DFT results

AgIn5Te8 [No. 111] by r2SCAN+rVV10 -> isochoric heat capacity (50 K) 185 J/(mol K), isochoric heat capacity (100 K) 283 J/(mol K), isochoric heat capacity (200 K) 329 J/(mol K), isochoric heat capacity (298 K) 340 J/(mol K), isochoric heat capacity (600 K) 347 J/(mol K), isochoric heat capacity (1000 K) 349 J/(mol K)
In6WO12 [No. 148] by r2SCAN meta-GGA -> isochoric heat capacity (50 K) 68 J/(mol K), isochoric heat capacity (100 K) 167 J/(mol K), isochoric heat capacity (200 K) 300 J/(mol K), isochoric heat capacity (298 K) 372 J/(mol K), isochoric heat capacity (600 K) 443 J/(mol K), isochoric heat capacity (1000 K) 462 J/(mol K)
CuMg2(PO4)2 [No. 2] by r2SCAN meta-GGA -> isochoric heat capacity (50 K) 22 J/(mol K), isochoric heat capacity (100 K) 75 J/(mol K), isochoric heat capacity (200 K) 159 J/(mol K), isochoric heat capacity (298 K) 211 J/(mol K), isochoric heat capacity (600 K) 281 J/(mol K), isochoric heat capacity (1000 K) 307 J/(mol K)
Bi2FeAlO6 [No. 146] by r2SCAN+U -> isochoric heat capacity (50 K) 38 J/(mol K), isochoric heat capacity (100 K) 85 J/(mol K), isochoric heat capacity (200 K) 160 J/(mol K), isochoric heat capacity (298 K) 198 J/(mol K), isochoric heat capacity (600 K) 234 J/(mol K), isochoric heat capacity (1000 K) 244 J/(mol K)
cubic spinel CuIn5S8 by r2SCAN meta-GGA -> isochoric heat capacity (50 K) 95 J/(mol K), isochoric heat capacity (100 K) 199 J/(mol K), isochoric heat capacity (200 K) 293 J/(mol K), isochoric heat capacity (298 K) 322 J/(mol K), isochoric heat capacity (600 K) 342 J/(mol K), isochoric heat capacity (1000 K) 347 J/(mol K)
Hf3AlN [No. 63] by r2SCAN meta-GGA -> isochoric heat capacity (50 K) 30.0 J/(mol K), isochoric heat capacity (100 K) 64.5 J/(mol K), isochoric heat capacity (200 K) 96.0 J/(mol K), isochoric heat capacity (298 K) 109.0 J/(mol K), isochoric heat capacity (600 K) 120.5 J/(mol K), isochoric heat capacity (1000 K) 123.0 J/(mol K); vs experiment: Hf3AlN (phase not stated): heat capacity 124 J/(mol K) (ceramic, 298 K)
NaHoP2O7 [P21/c] by r2SCAN meta-GGA -> isochoric heat capacity (50 K) 37 J/(mol K), isochoric heat capacity (100 K) 87 J/(mol K), isochoric heat capacity (200 K) 147 J/(mol K), isochoric heat capacity (298 K) 184 J/(mol K), isochoric heat capacity (600 K) 238 J/(mol K), isochoric heat capacity (1000 K) 260 J/(mol K)
KYS2 [R-3m] by r2SCAN+rVV10 -> isochoric heat capacity (50 K) 23.2 J/(mol K), isochoric heat capacity (100 K) 58.8 J/(mol K), isochoric heat capacity (200 K) 85.6 J/(mol K), isochoric heat capacity (298 K) 92.8 J/(mol K), isochoric heat capacity (600 K) 98.0 J/(mol K), isochoric heat capacity (1000 K) 99.2 J/(mol K)
Rb2RhF6 [No. 164] by r2SCAN meta-GGA -> isochoric heat capacity (50 K) 68.4 J/(mol K), isochoric heat capacity (100 K) 120.6 J/(mol K), isochoric heat capacity (200 K) 173.7 J/(mol K), isochoric heat capacity (298 K) 196.2 J/(mol K), isochoric heat capacity (600 K) 216.0 J/(mol K), isochoric heat capacity (1000 K) 221.4 J/(mol K)
Li2B6O9F2 [No. 9] by r2SCAN meta-GGA -> isochoric heat capacity (50 K) 42 J/(mol K), isochoric heat capacity (100 K) 95 J/(mol K), isochoric heat capacity (200 K) 188 J/(mol K), isochoric heat capacity (298 K) 256 J/(mol K), isochoric heat capacity (600 K) 376 J/(mol K), isochoric heat capacity (1000 K) 431 J/(mol K)
SrNi4O8 [No. 166] by r2SCAN+U -> isochoric heat capacity (50 K) 25 J/(mol K), isochoric heat capacity (100 K) 68 J/(mol K), isochoric heat capacity (200 K) 165 J/(mol K), isochoric heat capacity (298 K) 229 J/(mol K), isochoric heat capacity (600 K) 295 J/(mol K), isochoric heat capacity (1000 K) 313 J/(mol K)
Ca2V2O7 [No. 12] by r2SCAN meta-GGA -> isochoric heat capacity (50 K) 35 J/(mol K), isochoric heat capacity (100 K) 94 J/(mol K), isochoric heat capacity (200 K) 167 J/(mol K), isochoric heat capacity (298 K) 204 J/(mol K), isochoric heat capacity (600 K) 250 J/(mol K), isochoric heat capacity (1000 K) 264 J/(mol K); vs experiment: Ca2V2O7 (P-1): heat capacity 208.8 J/(mol K) (296.03 K)